Calculated properties

1. SrNb2O4 (No. 59): r²SCAN E_compound − E_competing phases -26 meV atom⁻¹
2. MnFeF5 (No. 15): r2SCAN+U E_compound − E_competing phases 30 meV atom⁻¹
3. Ni3Ge (No. 194): r²SCAN E_compound − E_competing phases 25 meV atom⁻¹, DOS(EF) 0.54 per eV per atom
4. Al7O2 (No. 164): r2SCAN+rVV10 E_compound − E_competing phases 98 meV atom⁻¹, DOS(EF) 0.27 per eV per atom
5. Cu2Mo2S5 (P-1): r2SCAN+rVV10 E_compound − E_competing phases 29 meV atom⁻¹